Simulation summary

MgCdZn2S4 [I-4]; PBEsol; unit cell volume (16 atoms) 340.7 Å³
B14Se5 [No. 63]; r2SCAN+rVV10; conventional cell volume (Z = 4) 977.4 Å³